When Mg7In in P-6m2 is calculated with PET-MAD-S 1.6 (machine-learned potential), the bulk modulus B is 40 GPa.
We ran r2SCAN on Hf4AlSnN2 in P-6m2 and found that its reflectance dip wavelength is 570 nm and its reflectance at the local minimum of the reflection spectrum is 48 %.
When Fm-3m Na2Te(110) on I4/mmm CaO2(001) is calculated with r2SCAN+rVV10, the W_sep is 0.566 J m-2, the d_min (film–substrate) is 2.00 Å and the dipole-induced potential shift at the interface is 0.228 eV.
We ran r2SCAN on Zr2MoAu in Fm-3m and found that its mean atomic volume is 19.1 Å3/atom.
We ran HSE06 on Sm3AlGeS7 in P63 (remark: 4f levels left out) and found that its calculated electronic band gap is 1.85 eV.
We ran r2SCAN on La2Nb25C27 in R-3m (far configuration) (remark: doubtful) and found that its E(pair) − E(isolated defects) is -0.311 eV.
When V_Cu in CuScSb2S5 in Cmc21 is calculated with DD-RSH-CAM, the acceptor level (0/-1) above Ev is 0.03 eV and the acceptor level (0/-1) below Ec is 1.66 eV.
We ran r2SCAN+rVV10 with HSE06 band edges on As_Se in Cu2MoSe4 in P-42m and found that its E_ZPL (hole capture, initial charge -1) is 0.88 eV, its structural relaxation energy after a defect of charge -1 captures a hole is 0.08 eV, its Eem (radiative h⁺ capture, initial charge -1) is 0.80 eV and its free-to-bound emission linewidth at 300 K (hole capture in charge state -1) is 0.16 eV.
We ran the Bethe-Salpeter equation (on r2SCAN's bands) on Ba2AgScO4 in P4/mmm and found that its lowest singlet exciton binding energy from the Bethe–Salpeter equation is 0.587 eV, its E(S1) − E(T1) is 116.6 meV, its first bright exciton's oscillator strength in its most strongly absorbed polarisation is 0.9 per nm³, its total oscillator strength of the lowest bright exciton is 0.30 per nm³, its splitting between the lowest singlet and the first non-dark singlet is 75 meV and its energy of the first bright exciton relative to the lowest singlet exciton is 75 meV.
We ran r2SCAN on Fe4CuAl5 in P4/mmm and found that its density of states at the Fermi energy is 0.37 per eV per atom.
When Eu3Ga2 in C2/c is calculated with r2SCAN, the highest spin moment in any atom-centred sphere is 6.94 Bohr magnetons and the energy of the lowest competing magnetic order relative to the lowest altermagnetic order is -26 meV per magnetic atom.
When the silver thioarsenate (010) (Pmn21)/copper indium sulfide (101) (I-42d) interface is calculated with r2SCAN+rVV10, the W_sep is 0.453 J m-2, the d_min (film–substrate) is 2.11 Å and the dipole-induced potential shift at the interface is 0.108 eV.
When MgY2Ag in P4/mmm is calculated with r2SCAN, the lowest ω_opt(Γ) (< 0 if imaginary) is 89.38 1/cm.
We ran r2SCAN+rVV10 on Cs3Pu2Br9 in P-3m1 and found that its ΔE_hull is 24 meV atom⁻¹, its E_coh per atom is 3.66 eV per atom, its density is 5.01 g/cm^3 and its ΔEf with SOC is -1.992 eV per atom.
When MnFePt6 in P4/mmm is calculated with r2SCAN, the reflectance dip wavelength is 440 nm and the reflectance at the local minimum of the reflection spectrum is 59 %.
When NaTeI4 in I-4m2 is calculated with r2SCAN+rVV10, the optical reflectivity R at 450 nm is 41 %, the optical reflectivity R at 550 nm is 50 %, the optical reflectivity R at 633 nm is 52 % and the optical reflectivity R at 650 nm is 53 %.